DFT results

Crystal; Space group; Method; Remark; Result
SrCu₄TiO(PO₄)₄; P42₁2; r²SCAN+U; -; theoretical band gap 2.5 eV
MgAgF₄; P2₁/c; SevenNet-0 (machine-learned potential); without LO-TO splitting; highest zone-center phonon 432 cm-1
CCl₂F₂; Fdd2; rev-vdW-DF2; -; formation energy -1.1 eV/atom
K₃Ce(PO₄)₂; P2₁/m; r²SCAN+U shifted to the HSE06 gap; -; "onset of direct absorption at 1 per μm 6.68 eV; theoretical onset above band gap 1.85 eV; onset of direct absorption at 10 per μm 7.93 eV; direct absorption at 589 nm 0.00 per μm; efficiency of an ideal solar cell 0.5 μm thick by direct absorption 0.0 %"